Simulation summary

According to r2SCAN meta-GGA, La5RuSi2 (space group Pbam) has a plasma frequency of 2.15 eV, a Fermi-surface rms average of v_F of 2.38 ×10⁵ m/s, a resistivity–mean free path product (ρλ) of 27.5 ×10⁻¹⁶ Ω m², an ω_p,min of 1.99 eV, a Drude plasma energy (maximum over directions) of 2.40 eV and a product of resistivity and electron mean free path along the most favourable axis of 22.1 ×10⁻¹⁶ Ω m².
According to PBEsol+DMFT, full-Heusler NbNi2Sn has a largest persistent d-electron local moment in the paramagnet of 0.112 μB, a largest instantaneous d-shell magnetic moment of 1.726 μB and a quasiparticle mass enhancement of 1.219.
At the r2SCAN meta-GGA level, Au3Si4P4H (space group P6_3mc) shows a theoretical density of 5.65 g/cm³ and a cohesive energy per atom of 3.92 eV per atom.
At the r2SCAN meta-GGA level, MgRhZn4 (space group Pmma) shows a Bader volume averaged over Mg sites of 6.2 Å^3, a Bader volume averaged over Rh sites of 18.8 Å^3 and a Bader volume averaged over Zn sites of 16.5 Å^3.
According to r2SCAN meta-GGA, Sr2Au3Zn4In (space group P-4m2) has an interband ε_2 at 0.5 eV of 63, an interband ε_2 at 0.75 eV of 39, an interband ε_2 at 1 eV of 37, an interband ε_2 at 1.25 eV of 30, an interband ε_2 at 1.5 eV of 25 and an interband ε_2 at 2 eV of 14.
At the r2SCAN+rVV10 level, K2CdPuS4 (space group P2/m) shows a depth of the opposite-spin VBM below the overall VBM of 0.38 eV and a fully spin-polarised energy range at the bottom of the conduction band of 1.32 eV.
At the r2SCAN+SOC level, Ca2PaN3 (space group Immm) shows a valence-band spin splitting of 0.00 meV, a spin-splitting coefficient α_VB of 0.00 eV Å, a CB spin splitting of 0.00 meV and a spin-splitting parameter α of the conduction band of 0.00 eV Å.
At the r2SCAN meta-GGA level, BaRuO5 (space group R-3c) shows a dimensionless Fröhlich coupling strength for electrons of 4.74, an electron polaron stabilization energy of 193 meV, a hole–LO-phonon Fröhlich coupling α_h of 5.17, a hole polaron binding energy of 217 meV and an average ħω_LO of 38 meV.
According to r2SCAN+rVV10, rhombohedral Ca2AsI(0001) on rhombohedral Sb2Te3(0001) has an ideal work of separation of 0.163 J m-2, a shortest film–substrate distance of 3.98 angstrom and an interface dipole Δ of -0.190 eV.
At the HSE06 hybrid DFT level, Li3Pm2TbSe6 (space group C2/m) (remark: 4f levels left out) shows a calculated E_g of 2.20 eV.
At the r2SCAN meta-GGA level, Ti2PtAu (space group P4/mmm) shows a Bader volume averaged over Ti sites of 10.4 Å^3, a Bader volume averaged over Pt sites of 21.5 Å^3 and a Bader volume averaged over Au sites of 22.1 Å^3.
According to r2SCAN meta-GGA, ScZr2Au3 (space group Cmmm) has a plasma frequency of 2.83 eV, a Fermi-surface rms average of v_F of 3.13 ×10⁵ m/s, a resistivity–mean free path product (ρλ) of 20.9 ×10⁻¹⁶ Ω m², an ω_p,min of 2.30 eV, a Drude plasma energy (maximum over directions) of 3.12 eV and a product of resistivity and electron mean free path along the most favourable axis of 17.3 ×10⁻¹⁶ Ω m².
According to r2SCAN meta-GGA, ScPd6Sb (space group P4/mmm) has a shear modulus G of 57.4 GPa, an elastic modulus (E) of 154 GPa, a Poisson's coefficient ν of 0.34, a theoretical density of 10.5 g/cm³, an incompressibility K of 162 GPa and a universal anisotropy index A^U of 0.91.
According to r2SCAN meta-GGA, InCuSSe (space group C2/m) has an In-site bond length averaged over the 9 nearest neighbours of 3.058 angstrom.
At the r2SCAN meta-GGA level, CdMg2STe2 (space group C222) shows a lowest optical phonon frequency at Γ (imaginary shown as negative) of 24.99 cm-1.
According to r2SCAN meta-GGA, Ti6Co5Pt (space group Immm) has a (ρλ)_max (worst transport axis) of 15.3 ×10⁻¹⁶ Ω m² and a transport spin polarization of 32 %.